Computed values

We ran r²SCAN on NaTa3N4 in P63/mmc (remark: the magnetic order is undecided) and found that its total magnetic moment is 0.00 μB/formula unit.

When Au<sub>2</sub>LuAgF<sub>6</sub> in P-1 is calculated with r²SCAN, the total magnetic moment is 0.00 μB/formula unit.

We ran GGA-PBE on Sn<sub>2</sub>Fe<sub>3</sub>La in P6/mmm (remark: another spin order may be lower) and found that its total magnetic moment is 6.11 μB/formula unit.

We ran r²SCAN+rVV10 on InY<sub>2</sub> in P6<sub>3</sub>/mmc (remark: the magnetic order is undecided) and found that its total magnetic moment is 0.00 μB/formula unit.

When Ni3S4 in Fd-3m is calculated with r²SCAN0, the total magnetic moment is 0.00 μB/formula unit.

We ran r²SCAN on Pb<sub>2</sub>CaTeO<sub>6</sub> in P-3 and found that its total magnetic moment is 0.00 μB/formula unit.

We ran r²SCAN on CuV<sub>7</sub>K<sub>4</sub>As<sub>8</sub> in C2 and found that its total magnetic moment is 8.0 μB/formula unit.

When BiInLa<sub>4</sub>O in Cmcm is calculated with r²SCAN+rVV10, the total magnetic moment is 1.56 μB/formula unit.

We ran SCAN on FePd (iron palladium) in R-3m and found that its total magnetic moment is 3.36 μB/formula unit.

We ran r²SCAN+rVV10 on Au<sub>3</sub>LiS<sub>2</sub> in Pccm and found that its total magnetic moment is 0.00 μB/formula unit.

We ran HSE on Ba2ZnGe2O7 in P-421m and found that its total magnetic moment is 0.00 μB/formula unit.

We ran r²SCAN on Ir<sub>3</sub>WTi<sub>4</sub> in Im-3m (remark: the magnetic order is undecided) and found that its total magnetic moment is 0.37 μB/formula unit.

When Cd<sub>3</sub>FeY<sub>3</sub>Sb<sub>2</sub> in P-62m is calculated with GGA-PBE, the total magnetic moment is 0.00 μB/formula unit.

We ran r²SCAN+rVV10 on AlSiTe<sub>3</sub> in P-31m and found that its total magnetic moment is 0.00 μB/formula unit.

We ran GGA-PBE on PbMnSTe in R3m (remark: not the ground state) and found that its total magnetic moment is 5.0 μB/formula unit.

We ran r²SCAN on SnSc<sub>2</sub>CsTe<sub>2</sub> in P-3m1 and found that its total magnetic moment is 0.00 μB/formula unit.

When Pt<sub>9</sub>Mn<sub>2</sub>Mg in P4/mmm is calculated with HSE (remark: other calculations of this phase find no net moment), the total magnetic moment is 10.10 μB/formula unit.

We ran r²SCANh on Ti3SnO8 in P2 and found that its total magnetic moment is 0.00 μB/formula unit.

We ran HSE on Mn<sub>7</sub>SiO<sub>12</sub> in P4<sub>2</sub>/nmc and found that its total magnetic moment is 29.0 μB/formula unit.

When Ga<sub>2</sub>ZnPt<sub>3</sub> in P6/mmm is calculated with r²SCAN, the total magnetic moment is 0.00 μB/formula unit.

When AlAuCo in F-43m is calculated with rSCAN (remark: not the ground state), the total magnetic moment is 1.87 μB/formula unit.

We ran r²SCAN+rVV10 on CuZrSiAs in P4/nmm and found that its total magnetic moment is 0.00 μB/formula unit.

We ran r²SCAN on Mn<sub>3</sub>Nb<sub>2</sub>Si in R-3m (remark: another spin order may be lower) and found that its total magnetic moment is 4.22 μB/formula unit.

We ran r²SCAN+rVV10 on GaAg<sub>2</sub>S<sub>2</sub>Cl in Cmc2<sub>1</sub> and found that its total magnetic moment is 0.00 μB/formula unit.

When BaSrF in P4/nmm is calculated with r²SCAN (remark: the magnetic order is undecided), the total magnetic moment is 0.00 μB/formula unit.

When AgLaSb<sub>2</sub> in P4/nmm is calculated with r²SCAN+rVV10, the total magnetic moment is 0.00 μB/formula unit.

We ran GGA-PBE on Ru<sub>2</sub>PrSi<sub>2</sub> in I4/mmm (remark: other calculations of this phase find no net moment) and found that its total magnetic moment is 2.17 μB/formula unit.

When ZrSiTe<sub>4</sub> in Cmc2<sub>1</sub> is calculated with r²SCAN+rVV10, the total magnetic moment is 0.00 μB/formula unit.

When FeCo in R-3m is calculated with GGA-PBEsol, the total magnetic moment is 3.89 μB/formula unit.

We ran GGA-PBEsol on SmOF (samarium oxyfluoride) in Pnma (remark: another spin order may be lower) and found that its total magnetic moment is 5.00 μB/formula unit.

We ran GGA-PBE on PdPtRuMn in Pmmm (remark: not the ground state) and found that its total magnetic moment is 2.84 μB/formula unit.

When HgBr<sub>2</sub> (mercuric bromide) in Fd-3m is calculated with r²SCAN+rVV10, the total magnetic moment is 0.00 μB/formula unit.